First-principles data

We ran r²SCAN on FeCo2Ni [P4/mmm] and found that its iron electric field gradient (Vzz) is -1.19 ×10²¹ V/m², its EFG asymmetry (Fe) is 0.00, its cobalt electric field gradient (Vzz) is 2.09 ×10²¹ V/m², its EFG asymmetry (Co) is 0.81, its size of the Co NMR quadrupolar coupling CQ is 21.3 MHz and its Co NQR frequency ν_NQR (highest line) is 4.23 MHz.